Calculated properties

monoclinic CsRbSnSiTe4 (P21/c, no. 14) by HSE06 hybrid DFT => calculated minimum vertical gap between the valence and conduction bands 1.96 eV
orthorhombic CsNaHfS3 (Cmcm, no. 63) by r²SCAN+rVV10 => formation energy relative to the convex hull 40 meV per atom, cohesive energy 4.69 eV atom⁻¹, theoretical density 4.25 g cm⁻³, ΔHf (incl. SOC) -1.714 eV atom⁻¹
2H-tantalum(IV) selenide, -2.4% uniaxial strain along [1-100] by r²SCAN+D3(BJ) => electronic density of states near the Fermi level (within about 0.2 eV) 0.762 states/eV per atom, strain energy Es 5.863 meV per atom, uniaxial tensile stress (negative in compression) -3.557 GPa
tetragonal Y2Ni4RhGe3 (P-4m2, no. 115) by r2SCAN meta-GGA => Vzz at the Y nucleus -1.77 ×10²¹ V/m², Y-site field-gradient asymmetry parameter 0.58, Vzz at the Rh nucleus -1.67 ×10²¹ V/m², Rh-site field-gradient asymmetry parameter 0.00
monoclinic C4H4Cl2HgN2 (C2/c, no. 15) by HSE06+D3(BJ) => calculated energy gap 3.53 eV
orthorhombic Ge3Te2Se (Pmmn, no. 59) by r²SCAN+rVV10 shifted to the HSE06 gap => calculated excess of the optical onset over the energy gap 0.12 eV, photon energy at which the direct absorption coefficient reaches 10 μm⁻¹ 0.93 eV, direct-transition absorption coefficient α(589 nm) 140 per μm, theoretical maximum power conversion efficiency of a 0.5 μm thick solar cell from direct absorption 15.0 %
MnNbO4 (C2/m), at 300 K by r²SCAN+U => lattice thermal conductivity along the a axis within a single 100 nm grain 5.5 W m⁻¹ K⁻¹, lattice thermal conductivity along the b axis within a single 100 nm grain 6.9 W m⁻¹ K⁻¹, c-axis lattice thermal conductivity of a single 100 nm grain 3.2 W m⁻¹ K⁻¹
monoclinic Ac5O4(TeO3)2I3 (C2/m, no. 12) by r2SCAN meta-GGA => per-atom electron population of the occupied Ac(6d) states 1.1, occupied Ac 6d band center relative to the valence band maximum -2.46 eV, per-atom electron population of the occupied Ac(5f) states 0.4, occupied Ac 5f band center relative to the valence band maximum -1.95 eV, per-atom electron population of the occupied Te(5s) states 1.3, occupied Te 5s band center relative to the valence band maximum -8.86 eV
tetragonal FeCo2Si6 (I4/mmm, no. 139), (102) face by r2SCAN meta-GGA => work function Φ 5.11 eV
Sn (101)/V5Si3 (101) by r²SCAN+rVV10 => ideal work of separation 2.71 J/m2, shortest interatomic distance across the interface 2.70 Å, contact potential difference V_CPD 0.21 eV
orthorhombic NaLiAg2Cl4 (Pmn21, no. 31) by r²SCAN+rVV10 shifted to the HSE06 gap => photon energy at which the direct absorption coefficient reaches 1 μm⁻¹ 5.08 eV, calculated excess of the optical onset over the energy gap 2.26 eV, photon energy at which the direct absorption coefficient reaches 10 μm⁻¹ 5.23 eV, direct-transition absorption coefficient α(589 nm) 0.00 per μm, theoretical maximum power conversion efficiency of a 0.5 μm thick solar cell from direct absorption 0.0 %
Ta2CSeTe, atomically thin sheet by HSE06+D3(BJ) => electronic density of states near the Fermi level (within about 0.2 eV) 0.173 states/eV per atom
rhombohedral Rb2Pt2Cd (R-3m, no. 166) by r²SCAN+rVV10 => calculated SOC-corrected band gap 0.00 eV
monoclinic Ba8CuIn2 (C2/m, no. 12), (201) face, top layer Ba, then Ba and Ba by r2SCAN meta-GGA => perpendicular relaxation of the outermost barium atoms away from the slab's central plane -0.07 Å
monoclinic Tl3La2YS6 (C2/m, no. 12) by r²SCAN+rVV10 => cell volume per atom 27.8 Å3/atom
cubic MgSc3O (Pm-3m, no. 221), +4.5% shear strain between [110] and [001] by r2SCAN meta-GGA => mean nearest-neighbour distance 2.415 Å, d_min(Sc–first shell) 2.240 Å, maximum first-shell bond length around scandium 2.240 Å
Ag3Zn4F12 (Im-3) by r2SCAN meta-GGA => Curie point 4.5 K, magnetic transition temperature (MFA) 5.0 K, paramagnetic Curie–Weiss temperature 5.0 K, spin-wave bandwidth 10 meV
tetragonal V4GaAl (P4/mmm, no. 123) by r2SCAN meta-GGA => N_3d(EF) of V in states/(eV·V atom) 1.42, N_4s(EF) of Ga in states/(eV·Ga atom) 0.028, N_4p(EF) of Ga in states/(eV·Ga atom) 0.16, N_3p(EF) of Al in states/(eV·Al atom) 0.13
cubic ScTaMn3Co (P213, no. 198) by r2SCAN meta-GGA => cell volume per atom 15.0 Å3/atom
monoclinic Ca2Sn3O8 (C2/m, no. 12) by r2SCAN meta-GGA => max. phonon frequency 661 cm^-1, highest zone-center longitudinal optical phonon frequency 661 cm^-1, average phonon frequency ⟨ω⟩ 353 cm^-1, Debye temp. (from avg. phonon frequency) 678 K, largest phonon band gap 0 cm^-1, ZPVE 65.7 meV per atom
orthorhombic SrLaIn2 (Pmmm, no. 47) by r2SCAN meta-GGA => Fermi-level density of states 0.47 per eV per atom
Li2CrTiO4 (Pnma) by r²SCAN+U => me*[010] 1.4 m_0, electron effective mass along the a axis 1.7 m_0, c-axis electron effective mass 4.1 m_0
RbNaThSe3 (P21/m) by r²SCAN+rVV10 => closest Th–Se contact distance 2.77 Å, closest Na–Se contact distance 2.93 Å, closest Rb–Se contact distance 3.30 Å
orthorhombic SrPdO3 (C2221, no. 20) by r2SCAN meta-GGA => formation energy relative to the convex hull 9 meV per atom, cohesive energy 4.50 eV atom⁻¹, theoretical density 6.19 g cm⁻³
trigonal Ba3ZnRuIrO9 (P-3m1, no. 164) by r2SCAN meta-GGA => maximum local spin magnetic moment μ_spin within a sphere 1.40 μ_B
cubic Ti3TaO (Pm-3m, no. 221) by GGA-PBEsol => min. optical phonon freq. at Γ (imag. as negative) 182.4 cm^-1
La2MnO5 (P21/c) by r²SCAN+U => c-axis electron effective mass 0.33 m_0, me*[010] 3.4 m_0, effective mass of electrons normal to the (100) plane 23 m_0
monoclinic CaAlTaO5 (C2/c, no. 15), aluminum antisite on the calcium site by r²SCAN with HSE06 band edges => N_unpaired (q = +1) 0.00, N_unpaired (q = 0) 1, N_unpaired (q = -1) 0.00
tetragonal Zr2CoNiIr2Al2 (P-4m2, no. 115) by r2SCAN meta-GGA => formation energy from the elements -0.81 eV atom⁻¹
NbRuPt2 (P4/mmm) by r2SCAN meta-GGA => Fermi-level density of states 0.67 per eV per atom
orthorhombic CuZn2Al (Pmmn, no. 59) by optB86b-vdW => formation energy from the elements -0.05 eV atom⁻¹
tetragonal Hf2WIn (P4/mmm, no. 123) by optB88-vdW => min. optical phonon freq. at Γ (imag. as negative) 93.18 cm^-1